Simulation summary

* stannite-type Cu₂HgGeS₄, +1% biaxial strain in the (110) plane, other dimensions held: PBEsol lowest optical phonon frequency at Γ (imaginary shown as negative) 45.79 1/cm
* Zn₃STe₂ (space group Cmc2₁, #36): PBEsol lowest optical phonon frequency at Γ (imaginary shown as negative) 46.26 1/cm, relative permittivity ε_r (electronic contribution, averaged over directions) 8.029, average lattice thermal conductivity at 300 K 9.316 W/(m·K), mean phonon thermal conductivity κ_ph at 300 K, excluding phonon-isotope scattering 9.742 W/(m·K), orientationally averaged refractive index in the long-wavelength limit 2.834
* SnGeSeTe (space group P2₁/m, #11), +2% uniaxial strain along [010], other dimensions held: LDA lowest optical phonon frequency at Γ (imaginary shown as negative) 30.84 1/cm
* Ba₁₀CaLa (space group I4/mmm, #139), -1% biaxial strain in the (100) plane: r2SCAN lowest optical phonon frequency at Γ (imaginary shown as negative) 28.46 1/cm
* BiSb₃S₆ (space group Cm, #8), at 1 GPa: PET-OMAD-S+D3(BJ) (machine-learned potential) lowest optical phonon frequency at Γ (imaginary shown as negative) 52.15 1/cm
* Nb₂OsNiSn₂ (space group I4̄2d, #122): PBEsol lowest optical phonon frequency at Γ (imaginary shown as negative) 94.10 1/cm
* B1 TaC, -1.5% uniaxial strain along [111]: PET-MAD-S 1.6 (machine-learned potential) lowest optical phonon frequency at Γ (imaginary shown as negative) 514.0 1/cm
* β-PbO2 (space group P42/mnm), +2.4% biaxial strain in the (100) plane: PET-OMAD-S (machine-learned potential) lowest optical phonon frequency at Γ (imaginary shown as negative) 83.93 1/cm